Calculated properties

* LaCuNb2O7Cl (Pbam, orthorhombic): HSE06 calculated band gap 2.9 eV
* ordered In0.25Ga0.25Al0.5Sb (P-42m, tetragonal): DD-RSH-CAM with spin-orbit coupling calculated band gap 0.8 eV
* Ag5AsO6 (C2/m, monoclinic): HSE06 calculated band gap 0.0 eV
* TiMnRhSn (F-43m, cubic): HSE06 calculated band gap 0.8 eV
* K2Ca2Si2O7 (P63/mcm, hexagonal): DD-RSH-CAM calculated band gap 7.0 eV
* Na2Au2ThTe4 (C2/m, monoclinic): HSE06 calculated band gap 0.5 eV
* CaNiSi4O10 (P2): HSE06 calculated band gap 3.6 eV
* KPb2BiSe2S2 (R-3m, rhombohedral): HSE06 with spin-orbit coupling calculated band gap 0.8 eV
* Y3RuSn3Ge2 (P-62m, hexagonal): HSE06 calculated band gap 0.0 eV
* Ca4MnN4 (Pnma, orthorhombic): r2SCAN calculated band gap 0.7 eV
* La4S3 (R-3m, rhombohedral): r2SCAN+rVV10 calculated band gap 0.0 eV
* Fr2KInF6 (Fm-3m, cubic): r2SCAN calculated band gap 6.3 eV